Computed values

Within r²SCAN, the (21-1) surface of Sc2NiCu [P21/m] (no spin) is found to have an E_surf of 1.4 J m-2.